DFT results

Crystal  Space group  Functional  Result
HgMg2TeSSe  Pm  PBEsol  unit cell volume 334.2 Å³; number of formula units Z 2
Al4GaN5  Immm  AM05  unit cell volume 169.8 Å³; number of formula units Z 2; volume per atom 8.488 Å³
PtSn3Ta2  P-3m1  r2SCAN  cell volume V (Z = 12) 1682 Å³
AgSe2Tl  R3m  PET-OMat-S (machine-learned potential)  unit cell volume (hexagonal axes, 12 atoms) 364.3 Å³; volume per atom 30.36 Å³